Q: What does r2SCAN+rVV10 give for tellurobismuthite (Bi2Te3)?
A: The unit cell volume (hexagonal axes) is 532.2 Å³ and the number of atoms in the cell is 15.

Q: What does r2SCAN+rVV10 give for Ni5SbTe2 (space group I4/mmm)?
A: The cell volume is 270.2 Å³ and the number of formula units Z is 2.

Task: estimate the r2SCAN+U result for Rb2FeNpO6 (space group Fm-3m, #225).
Answer: volume of the conventional unit cell (Z = 4) 554.4 Å³

Task: estimate the PBEsol result for CuIn2SbS2 (space group I-4m2, #119).
Answer: conventional cell volume 298.3 Å³ and number of atoms in the cell 12

Task: estimate the MACE-MPA-0 (machine-learned potential) result for fcc Fe (space group Fm-3m, #225).
Answer: unit-cell volume (4 atoms) 41.17 Å³

Task: estimate the PBEsol result for Al2PAs (space group R3m, #160).
Answer: unit-cell volume (hexagonal axes) 259.9 Å³ and number of formula units Z 3

Q: What does PBEsol give for Ag4OS (space group P-43m, #215)?
A: The unit cell volume is 125.1 Å³ and the number of formula units Z is 1.

Q: What does r2SCAN give for Hf6PtBi (space group Pm-3)?
A: The unit cell volume is 166.6 Å³, the number of atoms in the cell is 8 and the volume per atom is 20.82 Å³.

Task: estimate the r2SCAN result for CaLa(O2)2F (space group Cm, #8).
Answer: unit cell volume (14 atoms) 184.1 Å³

Q: What does MS2 give for Al3Co4Si4 (space group I-43m, #217)?
A: The cell volume (22 atoms) is 304.7 Å³.

Q: What does SevenNet-0+D3(BJ) (machine-learned potential) give for MoO3 (space group Ama2)?
A: The cell volume (Z = 4) is 249.6 Å³ and the volume per atom is 15.60 Å³.

Q: What does PBE give for SnO2 (space group P3221)?
A: The cell volume V is 166.1 Å³, the number of formula units Z is 3 and the volume per atom is 18.46 Å³.

Task: estimate the PBEsol result for La4Au2Ag3 (space group P-3m1, #164).
Answer: volume of the unit cell (9 atoms) 221.2 Å³

Q: What does PBE give for Bi2RuFeO6 (space group C2/m, #12)?
A: The cell volume V is 256.3 Å³, the number of formula units Z is 2 and the volume per atom is 12.81 Å³.

Q: What does PBEsol give for ordered Zr0.5Ti0.5Si2 (space group F222, #22)?
A: The unit cell volume is 361.6 Å³, the number of atoms in the cell is 24 and the volume per atom is 15.07 Å³.

Q: What does r2SCAN give for Cs3RbSe2 (space group P-4m2)?
A: The volume of the unit cell is 291.6 Å³, the number of atoms in the cell is 6 and the volume per atom is 48.59 Å³.

Task: estimate the r2SCAN result for Au2CuBi (space group Fm-3m, #225).
Answer: cell volume V (16 atoms) 311.5 Å³ and volume per atom 19.47 Å³

Q: What does r2SCAN give for TiIrO4 (space group Pc, #7)?
A: The cell volume (Z = 4) is 254.6 Å³.

Q: What does r2SCAN give for Sr26SiO27 (space group R3m)?
A: The unit cell volume (hexagonal axes, 162 atoms) is 2783 Å³.

Q: What does PBE give for Mg2SnSiO6 (space group R3, #146)?
A: The unit cell volume (hexagonal axes) is 308.7 Å³ and the number of formula units Z is 3.

Task: estimate the GFN1-xTB (tight binding) result for Ga4P3Sb (space group I-42m, #121).
Answer: cell volume 381.4 Å³, number of formula units Z 2 and volume per atom 23.84 Å³

Q: What does rVV10 give for Hf2ZrSnSe6S2 (space group C2, #5)?
A: The unit cell volume (Z = 2) is 615.6 Å³ and the volume per atom is 25.65 Å³.

Q: What does r2SCAN give for Hf4Mn5NiSi2 (space group Amm2, #38)?
A: The unit cell volume (24 atoms) is 357.6 Å³.

Task: estimate the r2SCAN result for NaRuAs (space group P4/nmm, #129).
Answer: cell volume 114.2 Å³ and number of atoms in the cell 6